Formula	Space group	Method	Number of electrons in occupied 3d states per Fe atom	Iron 3d band centre (filled states only, Fermi level at zero) [eV]	Number of electrons in occupied 3d states per Ni atom	Nickel 3d band centre (filled states only, Fermi level at zero) [eV]	Number of electrons in occupied 4s states per As atom	Arsenic 4s band centre (filled states only, Fermi level at zero) [eV]
FeNi14As	P4/mmm	DFT (r2SCAN)	6.6	-3.62	8.8	-2.33	1.7	-12.82